Calculated properties

Sr6N3Cl2F (space group P-3m1), gap: HSE06, wavelength: 589, thickness: 500 by r2SCAN with independent particles and HSE06's gap, where absorption reaches 1 per μm (remark: by direct transitions alone, 0.18 eV above the indirect gap) → E(α = 1 μm⁻¹) 2.98 eV
Mg8V5O16 (space group P-1), gap: own, wavelength: 589, thickness: 50 by r2SCAN+U with independent particles and r2SCAN+U's gap, where absorption reaches 1 per μm → E(α = 1 μm⁻¹) 1.27 eV
AgThNTe (space group P4/nmm), gap: HSE06, wavelength: 795, thickness: 500 by r2SCAN with independent particles and HSE06's gap, where absorption reaches 1 per μm → E(α = 1 μm⁻¹) 2.09 eV
rhombohedral BiFeO3 (space group R3c), gap: G0W0, wavelength: 193, thickness: 500 by r2SCAN with independent particles and G0W0's gap, where absorption reaches 1 per μm (remark: by direct transitions alone, 0.14 eV above the indirect gap) → E(α = 1 μm⁻¹) 2.99 eV
Cu12Ti5O16 (space group I23) by r2SCAN with independent particles and HSE06's gap, where absorption reaches 1 per μm (remark: by direct transitions alone, 0.22 eV above the indirect gap) → E(α = 1 μm⁻¹) 3.57 eV